Simulation summary

Within HSE06, Pt4NiCu3 (P4/mmm) (uniaxially strained by -1.5% along [100]) is found to have a density of states within about 0.2 eV of the Fermi energy of 0.330 states/eV per atom, a spin polarization ratio near the Fermi energy of -4.99 % and a largest on-site spin moment of 1.323 Bohr magnetons.
ErNiSb (F-43m) (on the lattice of ErNiBi) was studied in N12, where its density of states within about 0.2 eV of the Fermi energy equals 2.868 states/eV per atom, its mean Fermi speed equals 0.651 10⁵ m/s, its spin polarization ratio near the Fermi energy equals -88.53 % and its largest on-site spin moment equals 2.480 Bohr magnetons.